Simulation summary

formula, symmetry, case, method, remark, result
zinc-blende BN, F-43m, "interstitial He (He_i) diffusion, q = 0", r2SCAN, -, three-dimensional migration energy 2.39 eV
ZnTe, -, "vacancy-assisted diffusion of substitutional Ca on Zn sites, q = -2", HSE06, -, three-dimensional migration energy 1.56 eV; energy of the highest saddle point for an impurity jump 0.30 eV
Si, -, "vacancy-assisted diffusion of substitutional As on Si sites, q = -1, unpaired electrons: 2", r2SCAN, "If the spin changes on the way, to 0 unpaired electrons, the barrier in r2SCAN could be as low as 1.15 eV; If the spin changes on the way, to 0 unpaired electrons, the barrier in HSE06 could be as low as 1.19 eV", three-dimensional migration energy 1.35 eV; energy of the highest saddle point for an impurity jump 0.94 eV
monoclinic ZrO2, -, "interstitial Ge (Ge_i) diffusion, q = +4", HSE06, this method missed its lab check, hopping barrier within the (1 0 0) plane 2.69 eV
corundum Al2O3, R-3c, "interstitial Zr (Zr_i) diffusion, q = +4", HSE06, "2 of the search's elastic bands or relaxations gave no result, which could hide a lower path", three-dimensional migration energy 4.19 eV
anatase TiO2, I41/amd, "interstitial Cl (Cl_i) diffusion, q = -1", HSE06, -, barrier to migration along the (0 0 1) plane 0.57 eV
GaAs, F-43m, "Hf migration by the interstitial mechanism, zinc-blende, charge +2, unpaired electrons: 2", HSE06, "The search reached its limit of time before it had tried every likely hop, so a lower path is likelier than usual; If the spin changes on the way, to 0 unpaired electrons, the barrier in r2SCAN could be as low as 0.98 eV; If the spin changes on the way, to 0 unpaired electrons, the barrier in HSE06 could be as low as 1.01 eV", three-dimensional migration energy 1.77 eV
rhombohedral LaAlO3, -, "interstitial F (F_i) diffusion, q = -1", RPA+ on HSE06's orbitals, this method missed its lab check, three-dimensional diffusion barrier 0.93 eV
β-Ga2O3, C2/m, "interstitial H (H_i) diffusion, q = +1", r2SCAN, -, "migration energy along [0 1 0] 0.34 eV; Em in the (0 0 1) plane (upper bound) 1.13 eV; Em (3D, upper bound) 1.29 eV"
hexagonal La2O3, -, "interstitial C (C_i) diffusion, q = +4", CCSD(T) embedded in RPA+, "The lowest form's or the saddle's largest moves, in the smaller cell and then in HSE06, add up to over 0.8 Å, so HSE06's value is less sure; In earlier runs, with structures that HSE06 relaxed itself, its barrier was 1.57 eV, so r2SCAN's may not suit this or the later methods; this method missed its lab check", hopping barrier within the (0 0 1) plane 1.47 eV
3C-SiC, F-43m, "vacancy-assisted diffusion of substitutional Sn on Si sites, q = -1, unpaired electrons: 1", r2SCAN, "The final single points moved r2SCAN's barrier by -0.13 eV, so it depends on the k-points, or on which electronic state a run finds; At the lowest form or the saddle a carrier is only weakly bound, and spreads over much of the supercell", three-dimensional migration energy 4.14 eV; energy of the highest saddle point for an impurity jump 3.24 eV
MgO, -, "interstitial B (B_i) diffusion, q = +3", RPA+ on HSE06's orbitals, this method missed its lab check, three-dimensional diffusion barrier 2.60 eV